r2SCAN predicts that SrPtSb (P-6m2) has a unit cell volume (3 atoms) of 81.03 Å³. PET-OMat-S (machine-learned potential) gives ScBiSe (P4/nmm, No. 129) a unit cell volume (Z = 2) of 154.8 Å³. MACE-MPA-0 (machine-learned potential) gives SrPbTiSnO6 (Pmm2) a unit cell volume (10 atoms) of 134.4 Å³ and a volume per atom of 13.44 Å³. r2SCAN+rVV10 gives SrC$_{4}$H$_{4}$O$_{6}$·H$_{2}$O (P2$_{1}$, No. 4) a volume of the unit cell of 353.2 Å³ and a number of formula units Z of 2. r2SCAN predicts that Sr$_{2}$Sn$_{3}$O$_{8}$ (P6$_{3}$mc, No. 186) has a unit cell volume of 403.3 Å³, a number of atoms in the cell of 26 and a volume per atom of 15.51 Å³. PET-OMat-S (machine-learned potential) predicts that KScHf$_{2}$Se$_{6}$ (Amm2, No. 38) has a unit cell volume of 578.3 Å³ and a number of formula units Z of 2. r2SCAN+rVV10 gives Sr$_{4}$SeS$_{3}$ (C2/m, No. 12) a unit cell volume of 447.8 Å³, a number of formula units Z of 2 and a volume per atom of 27.99 Å³. r2SCAN+U gives BiFe$_{2}$TaO$_{8}$ (Imm2, No. 44) a unit cell volume (24 atoms) of 279.6 Å³.